First-principles data

1. CaScSb₂ (R-3m, #166): r2SCAN+rVV10 energy above the convex hull 89 meV/atom, cohesive energy (E_coh) 4.03 eV atom⁻¹, DOS at the Fermi level 0.46 per eV per atom, unenhanced Sommerfeld coefficient γ 4.32 mJ/(mol K²), density ρ 4.81 g cm⁻³, heat of formation with spin-orbit effects included -1.028 eV atom⁻¹
2. molybdenum diselenide (MoSe2) (P2₁/m, #11), biaxially strained by -3.6% in the (001) plane: PBEsol+DMFT coefficient of the T-linear term in the electronic heat capacity 2.559 mJ/(mol K²)